compound, space group, system, functional, result
MgNa2TeS4, #74, -, r2SCAN shifted to the HSE06 gap, index of refraction for a-polarized light (589 nm) 3.81; refractive index at 589 nm for light polarized along b 3.14; c-axis refractive index at 589 nm 3.45
(10-1)-oriented alpha-cupric iodate surface, -, "O (out of IO) termination above O, I (out of IO) and IO", DFT-r2SCAN, "O surface-atom displacement along the outward normal, referenced to the slab center -0.98 Å"
Ca3Pt9SiB2, P-3m1, -, DFT-r2SCAN, bare plasma frequency ω_pl 3.47 eV; Fermi-surface rms average of v_F 5.40 ×10⁵ m/s; ρ·λ 23.6 ×10⁻¹⁶ Ω m²; minimum plasma frequency 3.36 eV; maximum plasma energy ħω_p 3.67 eV; ρλ along the most favorable axis 22.9 ×10⁻¹⁶ Ω m²
PuNpLi2N4, #119, -, r2SCAN shifted to the HSE06 gap, index of refraction at 589 nm for light polarized perpendicular to the c-axis 3.86; c-axis refractive index at 589 nm 3.22
CsFe4HC13O13, #9, -, r2SCAN+rVV10, bulk modulus 12 GPa
GaB2N2As, #156, at the lattice parameters of GaB2N2P, r2SCAN+rVV10, average nearest-neighbour interatomic distance 1.863 Å; avg. 1NN shell distance (As site) 2.559 Å
Np2AgNa3Te6, #12, -, r2SCAN+rVV10, zz component of the Ag electric-field-gradient tensor in its principal axis system 0.95 ×10²¹ V/m²; Ag quadrupolar asymmetry parameter η_Q 0.19
cubic cadmium(II) selenide, #216, "As(Se) defect, defect formation energy minimized over growth conditions", r2SCAN+rVV10 with HSE06 band edges, charge-state +1 formation energy (E_F at the VB maximum) 0.90 eV; charge-state 0 formation energy (E_F at the VB maximum) 0.93 eV; charge-state -1 formation energy (E_F at the VB maximum) 1.77 eV